Simulation summary

## BaPt₂ [Fd3̄m]
r2SCAN results
total spin moment: 0.00 μB per formula unit

## MoTeSe [P3̄m1]
rev-vdW-DF2 results
net moment: 0.00 μB/formula unit

## PdSi2O6 [C2/m]
r2SCAN+rVV10 results
total magnetic moment per formula unit: 0.00 μB

## NiFe [R3̄m]
PBE results
net magnetic moment: 3.17 μB per formula unit

## Ba₂LaTc₂O₆N [I4/mmm]
r2SCAN results
net magnetic moment: 0.00 μB per formula unit

## Nb₄VO₁₂ [P1]
r2SCAN+U results
total spin moment: 1.00 μB per formula unit

## MgAlPO [P2]
r2SCAN+rVV10 results
net moment: 0.00 μB/formula unit

## Cd(OH)₂ [P3̄m1]
r2SCAN+rVV10 results
total magnetic moment: 0.00 μB/formula unit

## CsTiICl2 [P4/mmm]
LDA (VWN) results
remark: another spin order may be lower
net moment per formula unit: 2.0 μB

## MgPd₆SnB [P4₂/mmc]
r2SCAN results
total spin moment: 0.00 μB/formula unit

## PrTiN₂ [Pmmn]
r2SCAN results
remark: 4f moments left out
total magnetic moment per formula unit: 0.00 μB

## Mg₂TiTcO₆ [R3]
r2SCAN+U results
total magnetic moment: 0.00 μB per formula unit

## Co₂(SO₄)(OH)₄·H₂O [C2/c]
r2SCAN+rVV10 results
total magnetic moment per formula unit: 0.00 μB

## Sr₂CrMoO₆ [C2/m]
r2SCAN+U results
total magnetic moment per formula unit: 0.00 μB

## LaBN₂ [Pnma]
r2SCAN results
magnetic moment: 0.00 μB/formula unit

## Cs3Ag2Cl2F5 [I4/mmm]
r2SCAN results
total magnetic moment per formula unit: 0.00 μB